Simulation summary

monoclinic sodium hydrogen sulfide (NaHS) in P21/m by GGA-PBE => volume of the conventional unit cell 105.8 Å³, number of atoms in the cell 6
tetragonal CaCu2P in I-4m2 by HSE => unit cell volume (Z = 2) 149.0 Å³
hexagonal TaWS4 in P-6m2 by PBE+D3(BJ) => unit cell volume 108.5 Å³, number of formula units Z 1
monoclinic Ge11Si in Cm by GFN1-xTB (tight binding) => unit-cell volume (24 atoms) 580.8 Å³
orthorhombic IrPS in Pmn21 by LDA => conventional cell volume 90.66 Å³, number of atoms in the cell 6
Rb3KNa4S4 in I4mm by MACE-MPA-0 (machine-learned potential) => unit cell volume 672.8 Å³, number of formula units Z 2
orthorhombic Ti6MoCu in Cmmm by MACE-MPA-0 (machine-learned potential) => cell volume 257.8 Å³, number of atoms in the cell 16
tetragonal NaLiAl2Te4 in I4 by HSEsol => unit cell volume 446.6 Å³, number of formula units Z 2, volume per atom 27.91 Å³
orthorhombic TaNbFe in Imma by PET-OMat-S (machine-learned potential) => unit cell volume 191.6 Å³, number of formula units Z 4
CuAl2-type iron distannide by r²SCAN => unit cell volume (Z = 4) 231.2 Å³
orthorhombic TaMnB2 in Amm2 by MACE-MPA-0 (machine-learned potential) (remark: doubtful: it relaxed to a cell whose proportions differ from the given one's by over 8%) => cell volume V 78.16 Å³, number of atoms in the cell 8
WZ aluminum arsenide by PBE+D3(BJ) => cell volume (4 atoms) 91.29 Å³, volume per atom 22.82 Å³
rhombohedral CuSiPS in R3m by GGA-PBEsol => volume of the conventional unit cell (hexagonal axes) 208.9 Å³, number of atoms in the cell 12, volume per atom 17.41 Å³
triclinic LiSr2CuGa2Te2O12 in P-1 by r2SCAN+U => unit cell volume (Z = 2) 524.4 Å³, volume per atom 13.11 Å³
Zr2Co21B6 in Fm-3m by GGA-PBE => volume of the conventional unit cell (116 atoms) 1179 Å³
BaSrBi4 in Pm by r2SCAN+rVV10 => conventional cell volume 214.1 Å³, number of atoms in the cell 6
orthorhombic Ag3Pd5 in Imm2 by EAM (force field) => conventional cell volume 247.6 Å³, number of formula units Z 2
cubic ruthenium diselenide (RuSe2) in Pa-3 by AM05 => unit-cell volume 206.4 Å³, number of atoms in the cell 12, volume per atom 17.20 Å³
monoclinic PmO(OH) in P21/m by r²SCAN => volume of the unit cell 98.24 Å³, number of atoms in the cell 8
tetragonal potassium yttrium tetrafluoride (KYF4) in I41/amd by GGA-PBE => unit cell volume (Z = 4) 372.2 Å³
tetragonal YB2C2 in I4/mcm by rev-vdW-DF2 => cell volume (20 atoms) 202.6 Å³
monoclinic CeMoO4Cl in Pc by PBE+D3 => volume of the conventional unit cell (Z = 4) 430.9 Å³, volume per atom 15.39 Å³
triclinic Ga27As25N2 in P1 by HSE => unit cell volume (54 atoms) 1178 Å³
tetragonal PdCu4Au2 in P-4m2 by GGA-PBEsol => cell volume V 100.9 Å³, number of atoms in the cell 7, volume per atom 14.41 Å³
tetragonal TiW2Pt2Al3 in P4mm by GGA-PBEsol => cell volume V (Z = 1) 119.7 Å³
monoclinic Mg3Te2Se in Cc by r2SCAN+rVV10 => volume of the conventional unit cell 737.5 Å³, number of formula units Z 4
O1-nickel dioxide in P-3m1 by LDA (remark: doubtful: it relaxed to a cell whose proportions differ from the given one's by over 8%) => unit cell volume 27.67 Å³, number of atoms in the cell 3
rhombohedral gallium(III) oxide (Ga2O3) in R-3 by r²SCAN => unit cell volume (hexagonal axes) 302.7 Å³, number of formula units Z 6
PdAgO2 in Pmmm by LDA => unit cell volume 51.75 Å³, number of formula units Z 1, volume per atom 12.94 Å³
cubic W3Sn in Pm-3n by HSE => unit cell volume (Z = 2) 132.5 Å³
hexagonal dihafnium selenide (Hf2Se) in P63/mmc by SevenNet-0 (machine-learned potential) => unit cell volume 126.6 Å³, number of formula units Z 2
trigonal BaCd2Sb2 in P-3m1 by HSEsol => conventional cell volume (5 atoms) 157.2 Å³